Computed values

| compound | symmetry | functional | result |
|---|---|---|---|
| Pd8Se | I4/mmm | r²SCAN+rVV10 | middle principal plasma frequency normalised by the highest 0.88; solar-weighted absorptance of a planar surface 26 %; daylight transmittance at a film thickness of 10 nm 22 %; plasmonic quality factor −ε1/ε2 at 633 nm 0.90; reflectivity R(λ = 633 nm) 73 %; reflectance contrast between polarisations at 633 nm 2 points |
| CaZrSe2 | R-3m | r²SCAN | middle principal plasma frequency normalised by the highest 1; solar-weighted absorptance of a planar surface 49 %; daylight transmittance at a film thickness of 200 nm 0.00 %; plasmonic quality factor −ε1/ε2 at 555 nm 0.27; reflectivity R(λ = 555 nm) 43 %; reflectance contrast between polarisations at 555 nm 11 points |